Computed values

Y3In3HfSe8 (R-3m) / r2SCAN+rVV10 / vibrational Helmholtz energy A_vib at 50 K 20 meV atom⁻¹ / vibrational Helmholtz energy A_vib at 100 K 14 meV atom⁻¹ / vibrational Helmholtz energy A_vib at 200 K -14 meV atom⁻¹ / vibrational Helmholtz energy A_vib at 298 K -53 meV atom⁻¹ / vibrational Helmholtz energy A_vib at 600 K -216 meV atom⁻¹ / vibrational Helmholtz energy A_vib at 1000 K -493 meV atom⁻¹
Cs3Al2As3 (P2_1/m) / r2SCAN+rVV10 / occupied As 4p band centre relative to the VBM -1.65 eV
Cs4ScMg3Mn4Bi8 (P4_2/mmc) / DFT (r2SCAN) / G 11 GPa / Young modulus 27 GPa
BaY2Ag3 (P4/mmm) / DFT (r2SCAN) / G 19.9 GPa / Young modulus 52.9 GPa / Poisson's ratio 0.33 / ρ 6.64 g/cm³ / inverse volume compressibility 51.1 GPa / Ranganathan–Ostoja-Starzewski anisotropy index 0.44